{"formula": "As₂Se₃", "sg": "C2/m", "case": "at 300 K", "xc": "r²SCAN+rVV10", "wavenumber below which vibrational modes carry 50% of the heat current [cm⁻¹]": 34, "wavenumber below which vibrational modes carry 90% of the heat current [cm⁻¹]": 101}
{"formula": "Li6ZnO4", "sg": "P42/nmc", "case": "at 300 K", "xc": "r2SCAN", "wavenumber below which vibrational modes carry 50% of the heat current [cm⁻¹]": 84, "wavenumber below which vibrational modes carry 90% of the heat current [cm⁻¹]": 307}
{"formula": "La3AgSiS7", "sg": "P63", "case": "at 300 K", "xc": "r2SCAN", "wavenumber below which vibrational modes carry 50% of the heat current [cm⁻¹]": 44, "wavenumber below which vibrational modes carry 90% of the heat current [cm⁻¹]": 94}
{"formula": "RhAsS", "sg": "Pca2₁", "case": "at 300 K", "xc": "r2SCAN", "wavenumber below which vibrational modes carry 50% of the heat current [cm⁻¹]": 89, "wavenumber below which vibrational modes carry 90% of the heat current [cm⁻¹]": 155}
{"formula": "MgP2", "sg": "P43212", "case": "at 300 K", "xc": "r2SCAN", "wavenumber below which vibrational modes carry 50% of the heat current [cm⁻¹]": 55, "wavenumber below which vibrational modes carry 90% of the heat current [cm⁻¹]": 102}
{"formula": "AgCd₂InS₄ (silver cadmium indium sulfide)", "sg": "I-42m", "case": "at 300 K", "xc": "r²SCAN+rVV10", "wavenumber below which vibrational modes carry 50% of the heat current [cm⁻¹]": 28, "wavenumber below which vibrational modes carry 90% of the heat current [cm⁻¹]": 93}
{"formula": "InHf₂P₃O₁₂", "sg": "R-3c", "case": "at 300 K", "xc": "r2SCAN", "wavenumber below which vibrational modes carry 50% of the heat current [cm⁻¹]": 99, "wavenumber below which vibrational modes carry 90% of the heat current [cm⁻¹]": 320}
{"formula": "Dy₃WO₉B", "sg": "P6₃", "case": "at 600 K", "xc": "r2SCAN", "wavenumber below which vibrational modes carry 50% of the heat current [cm⁻¹]": 47, "wavenumber below which vibrational modes carry 90% of the heat current [cm⁻¹]": 260}
{"formula": "CuAlS₂ (copper aluminum sulfide)", "sg": "P-4m2", "case": "at 300 K", "xc": "r2SCAN", "wavenumber below which vibrational modes carry 50% of the heat current [cm⁻¹]": 45, "wavenumber below which vibrational modes carry 90% of the heat current [cm⁻¹]": 136}
{"formula": "ordered W₀.₅Mo₀.₅O₂", "sg": "Cmmm", "case": "at 300 K", "xc": "r²SCAN+U", "wavenumber below which vibrational modes carry 50% of the heat current [cm⁻¹]": 94, "wavenumber below which vibrational modes carry 90% of the heat current [cm⁻¹]": 238}
{"formula": "SiO₂", "sg": "I-43m", "case": "at 300 K", "xc": "r2SCAN", "wavenumber below which vibrational modes carry 50% of the heat current [cm⁻¹]": 137, "wavenumber below which vibrational modes carry 90% of the heat current [cm⁻¹]": 410}
{"formula": "LiNO₃", "sg": "R-3c", "case": "at 300 K", "xc": "r2SCAN", "wavenumber below which vibrational modes carry 90% of the heat current [cm⁻¹]": 195}
{"formula": "In₂ZnTe₃S", "sg": "P1", "case": "at 300 K", "xc": "r²SCAN+rVV10", "wavenumber below which vibrational modes carry 50% of the heat current [cm⁻¹]": 29, "wavenumber below which vibrational modes carry 90% of the heat current [cm⁻¹]": 54}
{"formula": "ZnNiP2O7", "sg": "P-1", "case": "at 600 K", "xc": "r²SCAN+U", "wavenumber below which vibrational modes carry 50% of the heat current [cm⁻¹]": 63, "wavenumber below which vibrational modes carry 90% of the heat current [cm⁻¹]": 281}
{"formula": "KScS₂ (potassium scandium sulfide)", "sg": "R-3m", "case": "at 600 K", "xc": "r2SCAN", "wavenumber below which vibrational modes carry 50% of the heat current [cm⁻¹]": 94, "wavenumber below which vibrational modes carry 90% of the heat current [cm⁻¹]": 232}
{"formula": "spinel Cr₂ZnO₄", "case": "at 600 K", "xc": "r²SCAN+U", "wavenumber below which vibrational modes carry 50% of the heat current [cm⁻¹]": 77, "wavenumber below which vibrational modes carry 90% of the heat current [cm⁻¹]": 237}
{"formula": "Ba₂AuAs (barium gold arsenide)", "sg": "Fm-3m", "case": "at 300 K", "xc": "r²SCAN+rVV10", "wavenumber below which vibrational modes carry 50% of the heat current [cm⁻¹]": 56, "wavenumber below which vibrational modes carry 90% of the heat current [cm⁻¹]": 99}
{"formula": "CrSb₂S₆", "sg": "C2/m", "case": "at 600 K", "xc": "r²SCAN+rVV10", "wavenumber below which vibrational modes carry 50% of the heat current [cm⁻¹]": 46, "wavenumber below which vibrational modes carry 90% of the heat current [cm⁻¹]": 119}
{"formula": "ScIn₂VO₆ (scandium indium vanadium oxide)", "sg": "R3", "case": "at 600 K", "xc": "r²SCAN+U", "wavenumber below which vibrational modes carry 50% of the heat current [cm⁻¹]": 69, "wavenumber below which vibrational modes carry 90% of the heat current [cm⁻¹]": 221}
{"formula": "perovskite CrLuO₃", "case": "at 600 K", "xc": "r²SCAN+U", "wavenumber below which vibrational modes carry 50% of the heat current [cm⁻¹]": 61, "wavenumber below which vibrational modes carry 90% of the heat current [cm⁻¹]": 284}
{"formula": "Mo₂O₃ (molybdenum oxide)", "sg": "R-3c", "case": "at 300 K", "xc": "r²SCAN+U", "wavenumber below which vibrational modes carry 50% of the heat current [cm⁻¹]": 72, "wavenumber below which vibrational modes carry 90% of the heat current [cm⁻¹]": 175}
{"formula": "NbTlOBr₄", "sg": "C2", "case": "at 300 K", "xc": "r²SCAN+rVV10", "wavenumber below which vibrational modes carry 50% of the heat current [cm⁻¹]": 163, "wavenumber below which vibrational modes carry 90% of the heat current [cm⁻¹]": 809}
{"formula": "MgFeCr4O8", "sg": "Cm", "case": "at 300 K", "xc": "r²SCAN+U", "wavenumber below which vibrational modes carry 50% of the heat current [cm⁻¹]": 70, "wavenumber below which vibrational modes carry 90% of the heat current [cm⁻¹]": 213}
{"formula": "δ-Pd2Al3", "sg": "P-3m1", "case": "at 300 K", "xc": "r2SCAN", "wavenumber below which vibrational modes carry 50% of the heat current [cm⁻¹]": 59, "wavenumber below which vibrational modes carry 90% of the heat current [cm⁻¹]": 116}
{"formula": "GeSeS", "sg": "P2₁/c", "case": "at 300 K", "xc": "r²SCAN+rVV10", "wavenumber below which vibrational modes carry 50% of the heat current [cm⁻¹]": 35, "wavenumber below which vibrational modes carry 90% of the heat current [cm⁻¹]": 111}
{"formula": "NbSmNaKO₅", "sg": "P4/nmm", "case": "at 300 K", "xc": "r2SCAN", "wavenumber below which vibrational modes carry 50% of the heat current [cm⁻¹]": 49, "wavenumber below which vibrational modes carry 90% of the heat current [cm⁻¹]": 298}
{"formula": "SrAl₂Te₄ (strontium aluminum telluride)", "sg": "I422", "case": "at 300 K", "xc": "r²SCAN+rVV10", "wavenumber below which vibrational modes carry 50% of the heat current [cm⁻¹]": 43, "wavenumber below which vibrational modes carry 90% of the heat current [cm⁻¹]": 302}
{"formula": "Mn2ZrS4", "sg": "P4122", "case": "at 300 K", "xc": "r2SCAN", "wavenumber below which vibrational modes carry 50% of the heat current [cm⁻¹]": 36, "wavenumber below which vibrational modes carry 90% of the heat current [cm⁻¹]": 63}
{"formula": "SrTm₂O₄ (strontium thulium oxide)", "sg": "Pnma", "case": "at 600 K", "xc": "r2SCAN", "wavenumber below which vibrational modes carry 50% of the heat current [cm⁻¹]": 62, "wavenumber below which vibrational modes carry 90% of the heat current [cm⁻¹]": 152}
{"formula": "MgSO₄", "sg": "Pnma", "case": "at 300 K", "xc": "r2SCAN", "wavenumber below which vibrational modes carry 50% of the heat current [cm⁻¹]": 67, "wavenumber below which vibrational modes carry 90% of the heat current [cm⁻¹]": 177}
{"formula": "Ta₃SbP₆O₂₄", "sg": "R3", "case": "at 300 K", "xc": "r2SCAN", "wavenumber below which vibrational modes carry 50% of the heat current [cm⁻¹]": 40}
{"formula": "TiB (titanium boride)", "sg": "Pnma", "case": "at 600 K", "xc": "r2SCAN", "wavenumber below which vibrational modes carry 50% of the heat current [cm⁻¹]": 150, "wavenumber below which vibrational modes carry 90% of the heat current [cm⁻¹]": 235}